Simulation summary

TiMn2B (Cmcm) was studied in MACE-MPA-0 (machine-learned potential), where its cell volume V equals 170.7 Å³ and its number of atoms in the cell equals 16.
NaBa4Nb3O12 (R3m) was studied in r²SCAN, where its cell volume V (hexagonal axes) equals 879.6 Å³ and its number of formula units Z equals 3.
Within r²SCAN, LiZr3TaN6 (Fdd2) is found to have a cell volume V of 1089 Å³ and a number of formula units Z of 8.
Within GGA-PBEsol, LiCd2GaTe4 (I-42m) is found to have a cell volume V of 508.1 Å³ and a number of formula units Z of 2.
Ba3Ag2AuBi3 (P63/mmc) was studied in r²SCAN, where its cell volume V equals 599.9 Å³ and its number of atoms in the cell equals 18.
Within r²SCAN, Ba8Sr7Ca8GdTaMo7O48 (P1) is found to have a cell volume V (80 atoms) of 1144 Å³ and a volume per atom of 14.30 Å³.
Within PBE+D3(BJ), W3MoS4Te4 (P3m1) is found to have a cell volume V of 244.4 Å³, a number of atoms in the cell of 12 and a volume per atom of 20.37 Å³.
Within mBEEF, FeCo5 (P-62m) is found to have a cell volume V (Z = 1) of 64.33 Å³.
Within MEAM (force field), Co4Fe3Ni (P-6m2) is found to have a cell volume V of 90.84 Å³ and a number of formula units Z of 1.
Within EAM (force field), Pd5Ag4 (I4/mmm) is found to have a cell volume V (18 atoms) of 281.1 Å³.
PdNiAuIn2 (P3m1) was studied in GGA-PBEsol, where its cell volume V equals 88.27 Å³, its number of atoms in the cell equals 5 and its volume per atom equals 17.65 Å³.
Within PBEsol+D3(BJ), SrO4Br2 (Ccce) (remark: doubtful: it relaxed to a cell whose proportions differ from the given one's by over 8%) is found to have a cell volume V (Z = 4) of 437.8 Å³.
Hf2RePt (P4/mmm) was studied in PET-OMAD-S (machine-learned potential), where its cell volume V equals 69.52 Å³ and its number of atoms in the cell equals 4.
Within r²SCAN, PdPt7Si4 (I-42m) is found to have a cell volume V of 370.1 Å³ and a number of formula units Z of 2.
BaMn2Sn2 (I4/mmm) was studied in HSE12, where its cell volume V (10 atoms) equals 276.4 Å³.
Within HSE, zinc thiogallate (P-42m) is found to have a cell volume V of 147.0 Å³ and a number of formula units Z of 1.
CdSn2As2 (R-3m) was studied in r2SCAN+rVV10, where its cell volume V (hexagonal axes) equals 363.6 Å³ and its number of formula units Z equals 3.
Within HSE03, Au7Co (Fm-3m) (remark: not the ground state) is found to have a cell volume V (32 atoms) of 548.8 Å³.
RbScS2 (P6_3/mmc) was studied in r²SCAN, where its cell volume V (Z = 2) equals 194.6 Å³.
Within r²SCAN, barium peroxide (Immm) is found to have a cell volume V (Z = 2) of 109.8 Å³.
SrLaInS4 (Pmc21) was studied in r2SCAN+rVV10, where its cell volume V (Z = 4) equals 675.9 Å³.
Within r2SCAN+U, ZnMo2O4 (Fd-3m) is found to have a cell volume V (56 atoms) of 673.1 Å³.
Within r2SCAN+rVV10, Ag5TeSe2 (I4/mmm) is found to have a cell volume V (Z = 2) of 329.9 Å³.
Within vdW-DF-C09, ScCu4Al (F-43m) is found to have a cell volume V of 326.1 Å³, a number of atoms in the cell of 24 and a volume per atom of 13.59 Å³.